With PBE force theorem, Monte Carlo, we obtain for Cr2BiAgO6 (R3) (transition: Curie) a Curie temperature from the magnetic force theorem of 250 K.
Calculations on Co3NiPtCu (C2) (transition: Curie) with PBE force theorem, Monte Carlo yield a Curie temperature from the magnetic force theorem of 1012 K.
Calculations on lanthanum cobalt manganese oxide (R-3) (transition: Curie) with PBE force theorem, Monte Carlo yield a Curie temperature from the magnetic force theorem of 247 K. When La2CoMnO6 (double perovskite, P21/c) is measured, the Curie temperature is 230 K.